Calculations on Ba3InTe2O9 (space group P-3m1) with r2SCAN meta-GGA yield a calculated electronic band gap E_g with SOC included of 0.00 eV. Calculations on SrAu5 (space group P6/mmm) with r2SCAN meta-GGA yield a calculated electronic band gap E_g with SOC included of 0.00 eV. Calculations on a random solid solution of MgTe₀.₉₃₈O₀.₀₆₂ (space group P6₃mc) with HSE06 hybrid DFT yield a calculated electronic band gap E_g with SOC included of 2.20 eV. Calculations on shandite-type Rh₃Sn₂S₂ with r2SCAN meta-GGA yield a calculated electronic band gap E_g with SOC included of 0.00 eV. Calculations on Ba3AlSn2O9 (space group P-3m1) with r2SCAN meta-GGA yield a calculated electronic band gap E_g with SOC included of 0.00 eV. Calculations on a random solid solution of Mo(S₀.₆₃₃₅Te₀.₃₆₆₅)₂ (space group P6₃/mmc) with HSE06 hybrid DFT yield a calculated electronic band gap E_g with SOC included of 1.36 eV, a calculated lowest direct bandgap of 1.79 eV and a calculated E_g bowing factor of 0.11 eV. With HSE06 hybrid DFT, we obtain for a random solid solution of CdTeS (88.6% S) (space group F-43m) a calculated electronic band gap E_g with SOC included of 1.79 eV, a calculated E_g bowing factor of 1.85 eV and a bowing parameter with spin-orbit coupling of 2.38 eV. Calculations on Sc4Pt3Cu (space group Pm) with r2SCAN meta-GGA yield a calculated electronic band gap E_g with SOC included of 0.00 eV. Calculations on Au4 Sn6 Sr1 (space group I-42m) with r2SCAN meta-GGA yield a calculated electronic band gap E_g with SOC included of 0.00 eV. Calculations on Au1 Nb6 Ti1 (space group Amm2) with r2SCAN meta-GGA yield a calculated electronic band gap E_g with SOC included of 0.00 eV. Calculations on Au5 Sb1 (space group P-62m) with HSE06 hybrid DFT yield a calculated electronic band gap E_g with SOC included of 0.00 eV. Calculations on a random solid solution of GaAlSb (48.9% Ga) (space group F-43m) with HSE06 hybrid DFT yield a calculated electronic band gap E_g with SOC included of 1.21 eV, a calculated lowest direct bandgap of 1.49 eV and a calculated E_g bowing factor of 0.35 eV. With r2SCAN+rVV10, we obtain for Rb2 Sb2 Tl1 (space group C2/m) a calculated electronic band gap E_g with SOC included of 0.00 eV. Calculations on Al8 Au1 Y2 (space group P4/mmm) with r2SCAN meta-GGA yield a calculated electronic band gap E_g with SOC included of 0.00 eV. With HSEsol, we obtain for AuAl31Sn16Te16 (space group P2) a calculated electronic band gap E_g with SOC included of 0.54 eV, a D_calc of 4.38 g/cm^3 and a formation energy with respect to competing phases of 107 meV per atom. With HSE06 hybrid DFT, we obtain for a random solid solution of (Zn₀.₆₂₅Mg₀.₃₇₅)₂PN₃ (space group Cmc2₁) a calculated electronic band gap E_g with SOC included of 4.48 eV, a smallest vertical energy gap at the Brillouin-zone points calculated of 5.40 eV and a calculated E_g bowing factor of 0.37 eV.